Simulation summary

Mg2CdZnS4 (I-42m)
functional: r2SCAN+rVV10
magnetic moment: 0.0 μB/atom

Ba2BiAlO6 (Fm-3m), at 300 K
functional: DFT (r2SCAN)
median MFP of heat-carrying phonons: 18 nm
median phonon group velocity (heat-carrying modes): 3.2 km s⁻¹
thermal-conductivity-weighted median phonon lifetime: 6.8 ps